[r2SCAN] LaNiIrAl5 (Imm2): zz component of the La electric-field-gradient tensor in its principal axis system = 15.4 ×10²¹ V/m², La-site field-gradient asymmetry parameter = 0.17, La quadrupolar coupling magnitude = 76.7 MHz, La NQR frequency ν_NQR (highest line) = 16.4 MHz, zz component of the Ni electric-field-gradient tensor in its principal axis system = -1.78 ×10²¹ V/m², Ni-site field-gradient asymmetry parameter = 0.96
[r2SCAN+rVV10] RbTe2F9 (P-1): zz component of the Rb electric-field-gradient tensor in its principal axis system = 2.68 ×10²¹ V/m², Rb-site field-gradient asymmetry parameter = 0.86, Rb quadrupolar coupling magnitude = 8.64 MHz, Rb NQR frequency ν_NQR (highest line) = 4.82 MHz
[r2SCAN] La2CdO2Se2 (P42/nmc): zz component of the O electric-field-gradient tensor in its principal axis system = 0.58 ×10²¹ V/m², O-site field-gradient asymmetry parameter = 0.25, O quadrupolar coupling magnitude = 0.359 MHz, O NQR frequency ν_NQR (highest line) = 0.106 MHz, zz component of the Se electric-field-gradient tensor in its principal axis system = -15.4 ×10²¹ V/m², Se-site field-gradient asymmetry parameter = 0.45
[r2SCAN] BaNi3P3 (Pm-3n): zz component of the Ba electric-field-gradient tensor in its principal axis system = 0.00 ×10²¹ V/m², zz component of the Ni electric-field-gradient tensor in its principal axis system = 2.22 ×10²¹ V/m², Ni-site field-gradient asymmetry parameter = 0.00, Ni quadrupolar coupling magnitude = 8.71 MHz, Ni NQR frequency ν_NQR (highest line) = 4.36 MHz, zz component of the P electric-field-gradient tensor in its principal axis system = 2.05 ×10²¹ V/m²
[r2SCAN+rVV10] Ba6Pd2HBr3 (C2/m): zz component of the H electric-field-gradient tensor in its principal axis system = -0.03 ×10²¹ V/m²
[r2SCAN+U] KCrV2O7 (P2/c): zz component of the K electric-field-gradient tensor in its principal axis system = -1.27 ×10²¹ V/m², K-site field-gradient asymmetry parameter = 0.80, K quadrupolar coupling magnitude = 1.85 MHz, K NQR frequency ν_NQR (highest line) = 1.02 MHz, zz component of the Cr electric-field-gradient tensor in its principal axis system = 2.54 ×10²¹ V/m², Cr-site field-gradient asymmetry parameter = 0.91
[r2SCAN] MgPt2Cu (Cmmm): zz component of the Mg electric-field-gradient tensor in its principal axis system = -0.63 ×10²¹ V/m², Mg-site field-gradient asymmetry parameter = 0.01, Mg quadrupolar coupling magnitude = 3.05 MHz, Mg NQR frequency ν_NQR (highest line) = 0.914 MHz, zz component of the Cu electric-field-gradient tensor in its principal axis system = 1.05 ×10²¹ V/m², Cu-site field-gradient asymmetry parameter = 0.10
[r2SCAN] TiSn9O20 (C2/m): zz component of the Ti electric-field-gradient tensor in its principal axis system = -2.54 ×10²¹ V/m², Ti-site field-gradient asymmetry parameter = 0.63, Ti quadrupolar coupling magnitude = 15.2 MHz, Ti NQR frequency ν_NQR (highest line) = 3.11 MHz